Computed values

Compound & Space group & Theory & Remark & Total magnetic moment [μB per formula unit] \\
\hline
Bi$_{2}$Sn$_{2}$Te$_{5}$ & P-3m1 & hybrid DFT (HSE06) & - & 0.00 \\
CuFeCr$_{4}$Se$_{8}$ & F-43m & DFT (r2SCAN) & - & 7.0 \\
KNaNd$_{4}$Co$_{4}$Si$_{4}$ & P4mm & r2SCAN+rVV10 & 4f moments left out & 0.00 \\
Pd$_{2}$Ni & Immm & r2SCAN+rVV10 & - & 1.60 \\
CdInAlTe$_{4}$ & I-4 & r2SCAN+rVV10 & - & 0.00 \\
K$_{3}$Lu(BO$_{3}$)$_{2}$ & Pnnm & DFT (r2SCAN) & - & 0.00 \\
VRe$_{2}$O$_{9}$ & Cmc2$_{1}$ & r2SCAN+rVV10 & - & 0.00 \\
Mn$_{4}$Al$_{3}$Zn & Im-3m & DFT-LDA & another spin order may be lower & 8.00 \\
CoNiPt2 & P4/mmm & DFT (r2SCAN) & - & 3.81 \\
NiSiP & P213 & DFT (PBE) & - & 0.00 \\
LiTiPtAl & F-43m & r2SCAN+rVV10 & - & 0.00 \\
Li$_{4}$RuCoO$_{6}$ & C2 & PBE+U & - & 0.00 \\
Mg$_{6}$CoO$_{7}$ & R-3 & hybrid DFT (HSE06) & the magnetic order is undecided & 3.00 \\
Sr$_{2}$Sc$_{2}$O$_{5}$ & Ima2 & DFT (r2SCAN) & - & 0.00 \\
PaS & Fm-3m & DFT (PBEsol) & - & 0.00 \\
Be$_{2}$Ge$_{2}$Sb$_{3}$P & C2 & DFT (r2SCAN) & - & 0.00 \\
LiLaPd$_{6}$B & F-43m & DFT (r2SCAN) & - & 0.00 \\
Heusler Ru2MnGa & Fm-3m & DFT (r2SCAN) & - & 0.00 \\
FeCo4Al5 & P4/mmm & OFR2 & - & 0.22 \\
MgTe & P-3m1 & r2SCAN+rVV10 & - & 0.00 \\
Fe$_{2}$Ni & P-3m1 & PBEsol+SOC & - & 5.90 \\
manganese disulphide (MnS$_{2}$) & P6$_{3}$/mmc & HLE17 & another spin order may be lower & 3.0 \\
NpNi$_{2}$Ge$_{2}$ & I4/mmm & hybrid DFT (HSE06) & not the ground state & 3.47 \\
TiSi$_{2}$O$_{6}$ & C2/c & DFT (r2SCAN) & - & 0.00 \\
Fe$_{3}$Al$_{2}$Ge & P-3m1 & DFT (r2SCAN) & - & 0.00 \\
Mg3Ti2VN6 & C2/m & DFT (r2SCAN) & - & 0.00 \\
AgCd$_{2}$InS$_{4}$ & Pmn2$_{1}$ & r2SCAN+rVV10 & - & 0.00 \\
MnCoPt$_{2}$Pd$_{2}$Ni$_{10}$ & I4/mmm & OFR2 & another spin order may be lower & 13.26 \\
Cr$_{3}$Co$_{4}$Ge$_{2}$ & P-3m1 & DFT-LDA & another spin order may be lower & 6.47 \\
NbI2Br3 & P63/mmc & optB86b-vdW & - & 0.00 \\
LuRuB2 & Pnma & DFT (r2SCAN) & - & 0.00 \\
Fe$_{4}$O$_{5}$ & Cmcm & PBE0 & - & 4.75 \\